DFT results

Fe3Ni2 (space group Immm)
functional: DFT (r2SCAN)
real part of the dielectric function at 633 nm: -3.4
imaginary part of the dielectric function at 633 nm: 22

SrCaGe4 (space group Immm)
functional: DFT (r2SCAN)
real part of the dielectric function at 633 nm: -0.07
imaginary part of the dielectric function at 633 nm: 10

La3Y2NbN6 (space group C2/m)
functional: DFT (r2SCAN)
real part of the dielectric function at 633 nm: 4.7
imaginary part of the dielectric function at 633 nm: 1.6

HfAgZn (space group P-6m2)
functional: DFT (r2SCAN)
real part of the dielectric function at 633 nm: -13
imaginary part of the dielectric function at 633 nm: 25

Cu2Au3Zn4 (space group Immm)
functional: DFT (r2SCAN)
real part of the dielectric function at 633 nm: -16
imaginary part of the dielectric function at 633 nm: 7.1

ZrPd3 (space group Pm-3m)
functional: DFT (r2SCAN)
real part of the dielectric function at 633 nm: 33
imaginary part of the dielectric function at 633 nm: 36

Hf2Cu7 (space group C2/m)
functional: DFT (r2SCAN)
real part of the dielectric function at 633 nm: -7.1
imaginary part of the dielectric function at 633 nm: 20

Sc2NiAuC (space group P4/mmm)
functional: DFT (r2SCAN)
real part of the dielectric function at 633 nm: 2.2
imaginary part of the dielectric function at 633 nm: 14

DyZn12 (space group I4/mmm)
functional: DFT (r2SCAN)
real part of the dielectric function at 633 nm: 3.9
imaginary part of the dielectric function at 633 nm: 34

Ca4Sb3 (space group I-43d)
functional: r2SCAN+rVV10
real part of the dielectric function at 633 nm: 8.8
imaginary part of the dielectric function at 633 nm: 0.37

Sr3Pd3Al8 (space group Immm)
functional: DFT (r2SCAN)
real part of the dielectric function at 633 nm: -5.5
imaginary part of the dielectric function at 633 nm: 19

CuAu2GeTe4 (space group I-4)
functional: r2SCAN+rVV10
real part of the dielectric function at 633 nm: 3.6
imaginary part of the dielectric function at 633 nm: 5.7

ScTiPd4Al2 (space group P4/mmm)
functional: DFT (r2SCAN)
real part of the dielectric function at 633 nm: -2.3
imaginary part of the dielectric function at 633 nm: 13

BaSrCuGeSi2 (space group Fmmm)
functional: DFT (r2SCAN)
real part of the dielectric function at 633 nm: 9.4
imaginary part of the dielectric function at 633 nm: 13

V3Cr2Pd (space group P4/mmm)
functional: DFT (r2SCAN)
real part of the dielectric function at 633 nm: 6.3
imaginary part of the dielectric function at 633 nm: 25

TiCrSi (space group P-62m)
functional: DFT (r2SCAN)
real part of the dielectric function at 633 nm: 5.7
imaginary part of the dielectric function at 633 nm: 23

AgAuZn6 (space group R-3)
functional: DFT (r2SCAN)
real part of the dielectric function at 633 nm: -11
imaginary part of the dielectric function at 633 nm: 28

La3Ni6Zn2 (space group Im-3m)
functional: DFT (r2SCAN)
real part of the dielectric function at 633 nm: -4.9
imaginary part of the dielectric function at 633 nm: 28

Ba2PdPt4Sn3 (space group P-4m2)
functional: DFT (r2SCAN)
real part of the dielectric function at 633 nm: -2.2
imaginary part of the dielectric function at 633 nm: 15

Y2RuB10 (space group Pbam)
functional: DFT (r2SCAN)
real part of the dielectric function at 633 nm: 8.9
imaginary part of the dielectric function at 633 nm: 11

Ti4NiC2 (space group Cmcm)
functional: DFT (r2SCAN)
real part of the dielectric function at 633 nm: 2.9
imaginary part of the dielectric function at 633 nm: 14

YNi4ZnGa2 (space group R-3m)
functional: DFT (r2SCAN)
real part of the dielectric function at 633 nm: -7.8
imaginary part of the dielectric function at 633 nm: 14

CaIn2Bi2 (space group Cmcm)
functional: r2SCAN+rVV10
real part of the dielectric function at 633 nm: -18
imaginary part of the dielectric function at 633 nm: 28

cubic Laves phase EuAl2
functional: DFT (r2SCAN)
real part of the dielectric function at 633 nm: -2.1
imaginary part of the dielectric function at 633 nm: 21

Cu2TiGa (space group Fm-3m)
functional: DFT (r2SCAN)
real part of the dielectric function at 633 nm: 2.5
imaginary part of the dielectric function at 633 nm: 12

Ca2Ag2Zn3 (space group C2/m)
functional: DFT (r2SCAN)
real part of the dielectric function at 633 nm: -15
imaginary part of the dielectric function at 633 nm: 11

Ca2Ni3AlAs4 (space group P-4m2)
functional: DFT (r2SCAN)
real part of the dielectric function at 633 nm: 5.9
imaginary part of the dielectric function at 633 nm: 10

ZrNiZn5 (space group P4/mmm)
functional: DFT (r2SCAN)
real part of the dielectric function at 633 nm: -1.0
imaginary part of the dielectric function at 633 nm: 12

Y2Pd5Ga5 (space group Pmmm)
functional: DFT (r2SCAN)
real part of the dielectric function at 633 nm: -5.2
imaginary part of the dielectric function at 633 nm: 9.0

MgAuIn (space group F-43m)
functional: DFT (r2SCAN)
real part of the dielectric function at 633 nm: -17
imaginary part of the dielectric function at 633 nm: 5.4

TaV2Pt (space group P42/mmc)
functional: DFT (r2SCAN)
real part of the dielectric function at 633 nm: -3.8
imaginary part of the dielectric function at 633 nm: 34

Ni3Ir (space group C2/m)
functional: DFT (r2SCAN)
real part of the dielectric function at 633 nm: -15
imaginary part of the dielectric function at 633 nm: 28